Simulation summary

formula; symmetry; system; method; remark; result
WSb2O6; #2; W(Sb) center, crystallographic site 2i, (x, y, z) = (0.38, 0.92, 0.33); r²SCAN with HSE06 band edges; further charges may be stable; "zero phonon line (hole capture at charge +2) 2.05 eV; relaxation energy (hole capture at charge +2) 0.81 eV; mean phonon energy (hole capture at charge +2) 75 meV; lower bound on the Huang Rhys factor (hole capture at charge +2) 10.8; classical barrier to nonradiative capture (hole capture at charge +2) 0.47 eV; emission peak if radiative (hole capture at charge +2) 1.24 eV"
silicon(IV) selenide (SiSe2); #122; N(Se) center; r²SCAN+rVV10 with HSE06 band edges; further charges may be stable; "zero phonon line (electron capture at charge 0) 2.71 eV; relaxation energy (electron capture at charge 0) 0.36 eV; mean phonon energy (electron capture at charge 0) 37 meV; lower bound on the Huang Rhys factor (electron capture at charge 0) 9.7; classical barrier to nonradiative capture (electron capture at charge 0) 3.82 eV; emission peak if radiative (electron capture at charge 0) 2.35 eV"
K2AgSb; #63; Ni(Ag) center; r²SCAN+rVV10 with HSE06 band edges; -; "zero phonon line (electron capture at charge +1) 1.35 eV; relaxation energy (electron capture at charge +1) 0.20 eV; mean phonon energy (electron capture at charge +1) 13 meV; lower bound on the Huang Rhys factor (electron capture at charge +1) 15.9; classical barrier to nonradiative capture (electron capture at charge +1) 1.65 eV; emission peak if radiative (electron capture at charge +1) 1.15 eV"
mercury(II) hydroxide nitrate (Hg(NO3)(OH)); #14; V(O) center, atomic position 4e: 0.44, 0.2, 0.5; r²SCAN+rVV10 with HSE06 band edges; further charges may be stable; "zero phonon line (electron capture at charge +1) 2.37 eV; relaxation energy (electron capture at charge +1) 1.31 eV; mean phonon energy (electron capture at charge +1) 95 meV; classical barrier to nonradiative capture (electron capture at charge +1) 0.22 eV; emission peak if radiative (electron capture at charge +1) 1.07 eV; emission width at 300 K (electron capture at charge +1) 0.85 eV"